Crystal  Space group  Theory  Result
Mg$_2$Hf$_2$Ti  I4/mmm, no. 139  r2SCAN  unit cell volume (10 atoms) 211.3 Å³
In$_2$GaAlAs$_4$  I$\bar{4}$, no. 82  HSE06  unit cell volume 408.0 Å³; number of formula units Z 2; volume per atom 25.50 Å³
SrMg2Au2Al2  R-3m  HSE06  unit cell volume (hexagonal axes, 21 atoms) 473.7 Å³
Sn5O6  C2/c  r2SCAN  unit cell volume (44 atoms) 789.8 Å³
MnCuP  P4$_2$22, no. 93  HSE06  unit cell volume (Z = 4) 186.2 Å³
KLiNb$_2$S$_6$  R3, no. 146  PBEsol  unit cell volume (hexagonal axes) 752.8 Å³; number of atoms in the cell 30
zinc-blende CdSe  F-43m  PBEsol  unit cell volume (8 atoms) 225.8 Å³
NbNi$_2$Ir  Pmmn, no. 59  r2SCAN  unit cell volume (8 atoms) 104.6 Å³; volume per atom 13.07 Å³
Ba$_2$SrSeO$_6$  Fm$\bar{3}$m, no. 225  HSE06  unit cell volume (40 atoms) 583.1 Å³
cubic SrVO$_3$  Pm$\bar{3}$m, no. 221  MACE-MPA-0 (machine-learned potential)  unit cell volume 60.35 Å³; number of atoms in the cell 5
Pb$_3$CdTe$_4$  Imma, no. 74  MACE-MPA-0 (machine-learned potential)  unit cell volume 1084 Å³; number of formula units Z 4
Sc4SnPTe2  P2/m  PBEsol  unit cell volume 183.0 Å³; number of atoms in the cell 8
Ga$_2$AlP$_2$As  Imm2, no. 44  PBEsol  unit cell volume 252.2 Å³; number of atoms in the cell 12; volume per atom 21.02 Å³
GaAl$_2$PAs$_2$  I$\bar{4}$m2, no. 119  PET-OMat-S (machine-learned potential)  unit cell volume 272.0 Å³; number of formula units Z 2
V$_3$Cr  P4/mmm, no. 123  PBEsol  unit cell volume 49.69 Å³; number of formula units Z 1
YScBN$_3$  Imm2, no. 44  r2SCAN  unit cell volume (Z = 2) 142.5 Å³